DFT results

Task: estimate the GGA-PBEsol result for BaHfNb$_{2}$O$_{8}$ [P$\bar{3}$m1].
Answer: elastic constant C33 95.63 GPa, elastic constant C44 17.59 GPa, Poisson's ratio (Hill average) 0.347, longitudinal speed of sound in a polycrystal 4.440 km/s, transverse speed of sound in a polycrystal 2.150 km/s and elastic Debye temperature 275.9 K

Task: estimate the HSE06+D3 result for ZrTi3Se12 [Cm] (-0.5% uniaxial strain along [100]).
Answer: theoretical band gap 0.8 eV

Task: estimate the GGA-PBEsol result for the neutral V$_{\mathrm{Te}}$ defect (next to 2 La and 4 Sr) in La$_{4}$SrTe$_{5}$ [I4/mmm] (30-atom supercell, elemental reference states).
Answer: defect formation energy 3.9 eV

Q: What does r²SCAN give for Bi$_{3}$O$_{7}$Pb [C222$_{1}$]?
A: The electrons per atom (filled shells, Bi 6p) is 1.3, the band centre from the valence band top (filled shells, Bi 6p) is -4.02 eV, the electrons per atom (filled shells, O 2p) is 4.9 and the band centre from the valence band top (filled shells, O 2p) is -2.81 eV.